Computed values

Formula	Symmetry	Theory	Result
PtCuGa4	P4/mmm	DFT-r2SCAN	product of resistivity and electron mean free path along the least favourable axis 10.4 ×10⁻¹⁶ Ω m²
VRuRh6Ir	Fmm2	DFT-r2SCAN	bandwidth of hyperbolic dispersion 0.00 eV; chroma in the L*a*b* color space 1; L* colour parameter 90; color coordinate a* 1; b* 1; plasma energy (minimum over polarisation directions) 4.19 eV